Task: estimate the r2SCAN+rVV10 result for GeSi2As3 [C2/m].
Answer: isochoric heat capacity (50 K) 34.8 J/(mol K), isochoric heat capacity (100 K) 74.4 J/(mol K), isochoric heat capacity (200 K) 116.4 J/(mol K), isochoric heat capacity (298 K) 132.0 J/(mol K), isochoric heat capacity (600 K) 144.6 J/(mol K) and isochoric heat capacity (1000 K) 147.6 J/(mol K)

Q: What does DFT-r2SCAN give for BaAu5Si2 [Pnma]?
A: The energy above hull is 0.0 meV/atom, the cohesive energy is 4.00 eV/atom, the states at Fermi level is 0.28 per eV per atom, the unenhanced Sommerfeld coefficient is 5.28 mJ/(mol K²), the density is 11.68 g/cm³ and the formation energy with spin-orbit coupling is -0.454 eV/atom.

Q: What does DFT-r2SCAN give for Y5MgAu4 [P4/mmm]?
A: The energy above hull is 62 meV/atom, the cohesive energy is 4.36 eV/atom, the states at Fermi level is 0.62 per eV per atom, the unenhanced Sommerfeld coefficient is 14.7 mJ/(mol K²), the density is 8.70 g/cm³ and the formation energy with spin-orbit coupling is -0.778 eV/atom.

Q: What does DFT-r2SCAN give for HoMn6Sn6 [P6/mmm]?
A: The isochoric heat capacity (50 K) is 121 J/(mol K), the isochoric heat capacity (100 K) is 234 J/(mol K), the isochoric heat capacity (200 K) is 296 J/(mol K), the isochoric heat capacity (298 K) is 311 J/(mol K), the isochoric heat capacity (600 K) is 321 J/(mol K) and the isochoric heat capacity (1000 K) is 324 J/(mol K).